DFT (PBEsol) predicts that orthorhombic Au1 La1 (Pnma, #62) has a unit cell volume of 211.4 Å³ and a number of atoms in the cell of 8.

DFT (PBEsol) gives InHgO (Cmme) a unit cell volume of 237.2 Å³, a number of atoms in the cell of 12 and a volume per atom of 19.77 Å³.

DFT (PBE) gives cubic Al1 F6 Li1 Rb2 (Fm-3m, #225) a unit cell volume (Z = 4) of 558.0 Å³ and a volume per atom of 13.95 Å³.

r²SCAN+U+rVV10 gives CoInTeO5 (P1) a unit cell volume (Z = 4) of 395.5 Å³ and a volume per atom of 12.36 Å³.

DFT (r2SCAN) gives tetragonal F3 Li2 Rb1 (I4/mmm, #139) a unit cell volume (Z = 2) of 145.5 Å³ and a volume per atom of 12.12 Å³.

rigid-ion Morse (force field) gives rhombohedral Al1 Mg1 O4 Sc1 (R3m, #160) a unit cell volume (hexagonal axes) of 225.9 Å³ and a number of atoms in the cell of 21.

DFT (PBEsol) gives trigonal osmium(IV) oxide (OsO<sub>2</sub>) (P-31m, #162) a unit cell volume (Z = 3) of 93.15 Å³.

r²SCAN+rVV10 predicts that tetragonal Ir2 K1 Sb2 (P4/nmm, #129) has a unit cell volume (10 atoms) of 218.9 Å³ and a volume per atom of 21.89 Å³.

DFT (r2SCAN) gives BaHfAsPO8 (Cm) a unit cell volume of 367.1 Å³, a number of formula units Z of 2 and a volume per atom of 15.30 Å³.

DFT (r2SCAN) predicts that tetragonal Ba1 Mg4 Si2 (P4<sub>2</sub>/mnm, #136) has a unit cell volume (14 atoms) of 332.6 Å³.

hybrid DFT (HSE06) gives ZnNiB2O5 (P-1) a unit cell volume (Z = 2) of 171.7 Å³.

DFT (r2SCAN) gives orthorhombic Ag5 Au1 (Pmmm, #47) a unit cell volume of 103.8 Å³ and a number of atoms in the cell of 6.

rVV10 predicts that orthorhombic Al1 Co1 Ni1 Rh1 (Pmmm, #47) has a unit cell volume of 50.53 Å³ and a number of atoms in the cell of 4.

DFT-LDA predicts that AlN (P42/mnm) has a unit cell volume (8 atoms) of 85.44 Å³.

PET-OMat-S (machine-learned potential) predicts that rhombohedral Co1 Ru1 (R-3m, #166) has a unit cell volume (hexagonal axes) of 151.0 Å³ and a number of atoms in the cell of 12.

DFT (PBEsol) gives rock-salt PbSe (Fm-3m) a unit cell volume of 227.3 Å³ and a number of formula units Z of 4.